crystal & symmetry & case & functional & remark & result \\
\hline
HgCd2SeS2 & Cmc21 & self-trapped electron & r2SCAN+rVV10 & no self-trapped carrier was found & trapping energy 0.00 eV \\
tetragonal LiSTl & P4/nmm & self-localized hole & r2SCAN+rVV10 & no self-trapped carrier was found & trapping energy 0.00 eV \\
Zn3O(SO4)2 & P21/m & self-trapped electron & DFT-r2SCAN & no self-trapped carrier was found & trapping energy 0.00 eV \\
triclinic NaO8PrSe2 & P-1 & electron trapped by its own lattice distortion & DFT-r2SCAN & - & trapping energy 1.74 eV; level below conduction band 4.12 eV; distortion energy 2.38 eV; hopping barrier 1.26 eV \\
C5H5AgClN3O3 & P21212 & self-trapped electron & r2SCAN+rVV10 & the carrier may be free & trapping energy 0.26 eV; level below conduction band 0.68 eV; distortion energy 0.42 eV \\
Ba3Sr4O7 & Immm & self-trapped electron & DFT-r2SCAN & no self-trapped carrier was found & trapping energy 0.00 eV \\
orthorhombic BaCu2Se2 & - & electron trapped by its own lattice distortion & DFT-r2SCAN & no self-trapped carrier was found & trapping energy 0.00 eV \\
C9H5CrNO4 & P21/c & self-trapped electron & r2SCAN+rVV10 & the carrier may be free & trapping energy 0.25 eV; level below conduction band 0.57 eV; distortion energy 0.32 eV \\
As2Se2S & C2/m & self-trapped electron & r2SCAN+rVV10 & no self-trapped carrier was found & trapping energy 0.00 eV \\
orthorhombic AgF5Na4 & Immm & self-localized hole & DFT-r2SCAN & - & trapping energy 1.19 eV; level above valence band 2.74 eV; distortion energy 1.55 eV; hopping barrier 0.44 eV \\
orthorhombic AgSe2Tm & P2_12_12_1 & self-localized hole & DFT-r2SCAN & no self-trapped carrier was found & trapping energy 0.00 eV \\
SI2O6 & C2/c & self-trapped electron & r2SCAN+rVV10 & - & trapping energy 0.66 eV; level below conduction band 2.37 eV; distortion energy 1.71 eV; hopping barrier 0.41 eV \\